crystal, symmetry, case, functional, remark, metastable transition level (6−/7−) above E_v [eV]
β-Si₃N₄, "P6₃/m, hexagonal", defect pair of a C atom occupying a Si lattice site and an O atom occupying a N lattice site, r2SCAN meta-GGA, C_Si–O_N(-7) can rearrange into a lower defect; the host may rearrange around C_Si–O_N(-7); C_Si–O_N(-7) may not be converged; some electrons of C_Si–O_N(-7) may be the host's own, 4.91